DFT results

URh3B [Pm-3m] | r2SCAN | B 2p PDOS per atom integrated over occupied states: 2.3 | band center ε_2p − EF of occupied B states: -4.80 eV
CaGe₂Rh [#63] | r2SCAN | Rh 4d PDOS per atom integrated over occupied states: 8.5 | band center ε_4d − EF of occupied Rh states: -2.90 eV | Ge 4s PDOS per atom integrated over occupied states: 1.5 | band center ε_4s − EF of occupied Ge states: -9.02 eV | Ge 4p PDOS per atom integrated over occupied states: 3.0 | band center ε_4p − EF of occupied Ge states: -3.23 eV
Ge₂IrLaNi [#119] | r2SCAN | La 5d PDOS per atom integrated over occupied states: 2.2 | band center ε_5d − EF of occupied La states: -2.85 eV | La 4f PDOS per atom integrated over occupied states: 0.2 | band center ε_4f − EF of occupied La states: -2.10 eV | Ni 3d PDOS per atom integrated over occupied states: 8.8 | band center ε_3d − EF of occupied Ni states: -2.35 eV
Au₈SnZn₂ [#12] | r2SCAN | Sn 5p PDOS per atom integrated over occupied states: 2.9 | band center ε_5p − EF of occupied Sn states: -4.11 eV